Computed values

At the PBE+D3(BJ) level, NbSbF (space group R3m, no. 160) shows a cell volume (hexagonal axes) of 169.6 Å³ and a number of atoms in the cell of 9.

According to revPBE+D3, beryl (Be$_{3}$Al$_{2}$Si$_{6}$O$_{18}$) has a cell volume of 688.5 Å³ and a number of atoms in the cell of 58.

At the DFT-PBEsol level, Rb$_{3}$Cu$_{2}$I$_{5}$ (space group Immm, no. 71) shows a cell volume of 706.4 Å³, a number of formula units Z of 2 and a volume per atom of 35.32 Å³.

According to r2SCAN+D3(BJ)-ATM, La4PSe2S (space group I4/mmm) has a cell volume of 436.1 Å³ and a number of formula units Z of 2.

At the DFT-PBEsol level, LiY4Zn2Al (space group R-3m) shows a cell volume (hexagonal axes, 24 atoms) of 542.8 Å³.

At the DFT-r2SCAN level, CoMnS$_{2}$ (space group R3m, no. 160) shows a cell volume (hexagonal axes, Z = 3) of 235.6 Å³.

At the DFT-PBEsol level, L12 PdCu$_{3}$ (space group Pm-3m, no. 221) shows a cell volume of 48.87 Å³, a number of atoms in the cell of 4 and a volume per atom of 12.22 Å³.

At the LAK level, Li$_{3}$Si (space group Pm-3m, no. 221) shows a cell volume of 60.81 Å³ and a number of atoms in the cell of 4.

At the MACE-MPA-0 (machine-learned potential) level, In4YAs3N8 (space group P3m1) shows a cell volume of 259.7 Å³, a number of formula units Z of 1 and a volume per atom of 16.23 Å³.

According to PET-MAD-S 1.6 (machine-learned potential), KCu$_{2}$TaSe$_{4}$ (space group Ama2, no. 40) has a cell volume (Z = 4) of 838.7 Å³.

At the DFT-r2SCAN level, Pt$_{3}$GaSi$_{5}$ (space group P-1, no. 2) shows a cell volume (18 atoms) of 289.6 Å³.

According to r2SCAN+U, Ba$_{2}$CrOsO$_{6}$ (space group P6$_{3}$mc, no. 186) has a cell volume of 270.4 Å³, a number of formula units Z of 2 and a volume per atom of 13.52 Å³.

At the MACE-MPA-0 (machine-learned potential) level, YLuNi8Cd2 (space group P-4m2) shows a cell volume of 172.7 Å³, a number of atoms in the cell of 12 and a volume per atom of 14.39 Å³.

According to DFT-HSE06, InAl2As3 (space group Cmc21) has a cell volume of 589.7 Å³ and a number of atoms in the cell of 24.

At the DFT-r2SCAN level, MgYCo$_{4}$ (space group F-43m, no. 216) shows a cell volume of 345.0 Å³ and a number of formula units Z of 4.

At the DFT-r2SCAN level, Cu$_{3}$ScAl$_{4}$O$_{12}$ (space group Im-3, no. 204) shows a cell volume (Z = 2) of 351.6 Å³.